Q: What does PBE give for wurtzite gallium monophosphide (-0.75% isotropic strain within the (0001) plane)?
A: The static dielectric constant is 12.
As measured, unstrained GaP (zincblende, F-43m) has a static permittivity of 11.1 (298 K).

Task: estimate the r2SCAN result for ZrVO3(PO4) (P213).
Answer: static dielectric constant 11

Q: What does r2SCAN give for KCuSe (P63/mmc)?
A: The static dielectric constant is 10.

Q: What does r2SCAN give for NaOH (P21)?
A: The static dielectric constant is 7.

Task: estimate the LDA result for cubic dirubidium sulfide (at 2 GPa).
Answer: static dielectric constant 5

Task: estimate the r2SCAN+rVV10 result for Ca2H2(CN2) (P-3m1).
Answer: static dielectric constant 8

Q: What does PBE give for Sr2HfSnO6 (I4/m)?
A: The static dielectric constant is 26.

Task: estimate the r2SCAN result for LiSiBO4 (C2221).
Answer: static dielectric constant 6

Q: What does PBEsol give for ZrHf2N4 (R3m) (remark: doubtful)?
A: The static dielectric constant is 73.

Task: estimate the r2SCAN result for ordered LiTa0.5Nb0.5O3 (R3).
Answer: static dielectric constant 37

Task: estimate the PBE result for wurtzite ZnO (P63mc) (+0.5% uniaxial strain along [0001]) (remark: doubtful).
Answer: static dielectric constant 11
Experimentally, unstrained ZnO (wurtzite, P63mc) has a static permittivity of 9.

Task: estimate the r2SCAN+rVV10 result for Cs2O (P-3m1).
Answer: static dielectric constant 11

Task: estimate the r2SCAN result for ilmenite-type zinc metasilicate (R-3).
Answer: static dielectric constant 12

Task: estimate the PBE+D3(BJ) result for CdHgI4 (C2/m) (remark: doubtful).
Answer: static dielectric constant 14

Task: estimate the r2SCAN result for Li4NCl (R-3m).
Answer: static dielectric constant 9

Q: What does r2SCAN give for zinc orthosilicate (Zn2SiO4) (R-3)?
A: The static dielectric constant is 7.
Experimentally, it has a static permittivity of 6.6 (willemite, ceramic, microwave frequency).

Q: What does r2SCAN give for Ge(SeO3)2 (P21/c)?
A: The static dielectric constant is 7.

Q: What does r2SCAN+rVV10 give for ScSn3Cl9 (R-3)?
A: The static dielectric constant is 18.

Task: estimate the r2SCAN result for TlAlV2O8 (C2/m).
Answer: static dielectric constant 10

Q: What does r2SCAN give for calcium wolframate (CaWO4) (I41/a)?
A: The static dielectric constant is 10.
Experimentally, it has a static permittivity of 10 (ceramic, microwave frequency).

Task: estimate the r2SCAN+rVV10 result for SbBO3 (Pc).
Answer: static dielectric constant 6

Q: What does r2SCAN give for ordered Sr1.5Ca0.5SiS4 (P1)?
A: The static dielectric constant is 12.

Task: estimate the PBEsol result for RbCdScSe3 (Cmcm).
Answer: static dielectric constant 21

Q: What does r2SCAN give for BiCd2VO6 (Cmc21)?
A: The static dielectric constant is 15.

Q: What does PBEsol give for K2NbSbO6 (Fm-3m)?
A: The static dielectric constant is 24.

Task: estimate the PBE result for InScO3 (R3c).
Answer: static dielectric constant 18

Q: What does r2SCAN give for montroydite (HgO) (Pnma)?
A: The static dielectric constant is 10.
In the lab, HgO (Pnma) shows a static permittivity of 9.4 (yellow, 298 K, at 100 kHz).

Q: What does LDA give for Ba4I7Cl (Pm)?
A: The static dielectric constant is 10.

Task: estimate the r2SCAN+rVV10 result for PbZnTe2 (P3m1).
Answer: static dielectric constant 20

Task: estimate the LDA result for GaB2N2P (I-4m2) (remark: doubtful).
Answer: static dielectric constant 11

Q: What does r2SCAN give for samarium(III) phosphate (SmPO4) (P6222)?
A: The static dielectric constant is 8.
Experiment gives SmPO4 (P21/c) a static permittivity of 11.1 (ceramic, at microwave frequency).

Task: estimate the PBE result for ordered Ba0.5Sr0.5F2 (P4/mmm).
Answer: static dielectric constant 9